Computed values

AlKSiS4 (P422)
functional: DFT (r2SCAN)
cell volume V (Z = 2): 367.8 Å³

Sn2WTi (P-1)
functional: DFT (r2SCAN)
conventional cell volume (80 atoms): 1630 Å³